First-principles data

Task: estimate the DFT-LDA result for the (010) surface of InPd4Sb3 in Imm2 (11.2 Å film).
Answer: D(E) averaged from about 0.2 eV below to about 0.2 eV above E_F 0.651 states/eV per atom

Q: What does r2SCAN meta-GGA give for KBaSbO4 in I4mm?
A: The elastic stiffness C11 is 203 GPa, the elastic stiffness C12 is 40.4 GPa, the elastic stiffness C13 is 51.4 GPa, the elastic stiffness C33 is 173 GPa, the elastic stiffness C44 is 28.8 GPa and the elastic stiffness C66 is 71.9 GPa.

Task: estimate the DD-RSH-CAM result for an iron interstitial defect (Fe_i) in orthorhombic Si2(CN2)N2 in Aea2 (remark: further charges may be stable).
Answer: no-phonon line energy for hole trapping by the defect in charge state +1 3.79 eV, lattice relaxation energy for hole capture by the +1 charge state 2.38 eV, mean phonon energy ħω for hole capture at q = +1 92 meV, S (Huang–Rhys, lower bound) for h⁺ capture at q = +1 26.0, classical nonradiative hole-trapping barrier (defect charge +1 before capture) 0.21 eV and vertical emission energy for radiative hole capture by the +1 state 1.41 eV

Q: What does HSE06 hybrid DFT give for cubic intermetallic LiScCu4 in F-43m?
A: The lowest zone-centre optic mode frequency (negative when imaginary) is 99.78 cm-1.

Task: estimate the r²SCAN+rVV10 result for the corundum-structured Al2O3(11−20)/Rh(001) interface (remark: this method failed a lab check: a work of adhesion's change between two substrates).
Answer: work of separation (WoS) 1.67 J/m², W_ad (capped at 2γ_metal) 1.67 J/m² and contact angle θ 117 °

Task: estimate the r²SCAN+rVV10 with HSE06 band edges result for oxygen-site fluorine (FO) in triclinic C15H15NO8 in P-1 (2i site at (0.05, 0.11, 0.1)).
Answer: no-phonon line energy for electron trapping by the defect in charge state +1 1.94 eV and classical nonradiative multiphonon (NMP) barrier for electron capture in charge state +1 0.27 eV

Task: estimate the r²SCAN+rVV10 result for the cubic TiC(100)/cubic TiN(100) interface.
Answer: work of interfacial separation 4.03 J/m², d_min (film–substrate) 2.10 Å and contact potential difference 1.72 eV

Q: What does HSE06 hybrid DFT give for rhombohedral Cu3Ni3S8 (copper nickel sulfide) in R-3m?
A: The largest magnitude of the magnetisation integrated over one Ni-centred atomic sphere is 0.87 μB, the largest magnitude of the magnetisation integrated over one Cu-centred atomic sphere is 0.55 μB and the largest magnitude of the magnetisation integrated over one S-centred atomic sphere is 0.12 μB.

Q: What does r²SCAN+D3(BJ) give for orthorhombic InGaS3 (indium gallium sulfide) in Cmc2_1 ((010) in-plane biaxial strain of +1.5%, no out-of-plane cell relaxation)?
A: The nearest-neighbor distance averaged over all atoms is 2.341 Å, the minimum distance from Ga to its nearest neighbors is 2.245 Å and the first-shell Ga bond distance (max.) is 2.328 Å.

Q: What does r2SCAN meta-GGA give for BaMg2In3 in Cmcm?
A: The ε″ (interband, 0.5 eV) is 60, the ε″ (interband, 0.75 eV) is 41, the ε″ (interband, 1 eV) is 29, the ε″ (interband, 1.25 eV) is 34, the ε″ (interband, 1.5 eV) is 37 and the ε″ (interband, 2 eV) is 26.

Q: What does r2SCAN meta-GGA give for orthorhombic intermetallic LaPtZn4 in Pmma?
A: The principal EFG component V_zz at the La site is 5.22 ×10²¹ V/m², the absolute value of eQV_zz/h at the lanthanum nucleus is 26.0 MHz and the frequency of the uppermost La NQR line is 5.50 MHz.

Q: What does r²SCAN with HSE06 band edges give for La on Sr's site in Sr2YTaO6 in P21/c (remark: further charges may be stable)?
A: The emission FWHM at 300 K for hole capture in charge state 0 is 0.65 eV.